DFT results

When HfZrSeS₅ (#6) is calculated with r²SCAN+rVV10, the unit cell volume is 170.4 Å³, the number of formula units Z is 1 and the volume per atom is 21.30 Å³.

We ran MACE-MPA-0 (machine-learned potential) on Mg2Zn2TeS3 (Cm) and found that its unit-cell volume (16 atoms) is 382.7 Å³.

When Mg₂Zn₃Se₄Te (#160) is calculated with PET-MAD-S 1.6 (machine-learned potential), the cell volume (hexagonal axes) is 761.3 Å³ and the number of atoms in the cell is 30.

When Ba₂Pt (#166) is calculated with r²SCAN+rVV10, the unit cell volume (hexagonal axes) is 399.7 Å³ and the number of formula units Z is 3.

We ran rVV10 on Ge₄SSe₆Te (#156) and found that its cell volume V is 287.7 Å³, its number of formula units Z is 1 and its volume per atom is 23.97 Å³.

When InGaB₂N₄ (#38) is calculated with PBEsol, the conventional cell volume is 147.1 Å³ and the number of formula units Z is 2.

When Cs₂TlAsI₆ (#12) is calculated with r²SCAN+rVV10, the conventional cell volume (Z = 2) is 887.8 Å³ and the volume per atom is 44.39 Å³.

When Cs2AuScI6 (P4/mmm) is calculated with PBE, the unit-cell volume (Z = 1) is 442.4 Å³.

We ran HSE06 on BaCaAu₂Bi₂ (#164) and found that its volume of the conventional unit cell is 178.7 Å³ and its number of formula units Z is 1.

We ran PBEsol on thoria (#141) and found that its unit cell volume (Z = 4) is 232.9 Å³ and its volume per atom is 19.41 Å³.

When Ce₂Ni₅Zn₂ (#166) is calculated with PBE, the unit cell volume (hexagonal axes, 54 atoms) is 824.0 Å³ and the volume per atom is 15.26 Å³.

We ran Stillinger-Weber (force field) on wurtzite CdSe (P63mc) and found that its unit cell volume is 110.7 Å³ and its number of formula units Z is 2.

When PbPdF₄ (#140) is calculated with PBE, the conventional cell volume (24 atoms) is 392.6 Å³.

When Co₄Hf₃V (#229) is calculated with PBEsol, the unit cell volume is 230.1 Å³ and the number of formula units Z is 2.

We ran PBEsol on Ta₈Ru₃In (#123) and found that its volume of the unit cell (12 atoms) is 202.4 Å³.

When ZrHfO4 (Pnc2) is calculated with MACE-MPA-0+D3(BJ) (machine-learned potential), the conventional cell volume is 149.7 Å³, the number of atoms in the cell is 12 and the volume per atom is 12.48 Å³.

When TmLuO₂(O₂) (#11) is calculated with r²SCAN+rVV10, the unit cell volume is 145.0 Å³ and the number of atoms in the cell is 12.

When double perovskite LiLa₂NbO₆ is calculated with r²SCAN+U, the conventional cell volume (Z = 2) is 258.0 Å³.

We ran r²SCAN+D4 on 1T-hafnium ditelluride (#164) and found that its volume of the conventional unit cell is 94.44 Å³, its number of formula units Z is 1 and its volume per atom is 31.48 Å³.

When Ba₂Zr₃O₈ (#12) is calculated with MACE-MPA-0 (machine-learned potential), the cell volume V (26 atoms) is 448.2 Å³.

When behoite (beryllium hydroxide) is calculated with r2SCAN, the unit cell volume (20 atoms) is 145.6 Å³ and the volume per atom is 7.280 Å³.

We ran MACE-MPA-0 (machine-learned potential) on MgPb₃ (#221) and found that its unit cell volume (Z = 1) is 117.3 Å³ and its volume per atom is 29.32 Å³.

When Ni2Mn (P-3m1) is calculated with MACE-MPA-0 (machine-learned potential) (remark: not the ground state), the cell volume V is 34.66 Å³, the number of atoms in the cell is 3 and the volume per atom is 11.55 Å³.

We ran PET-OMat-S (machine-learned potential) on PdCuIn₂ (#123) and found that its cell volume (Z = 1) is 70.91 Å³.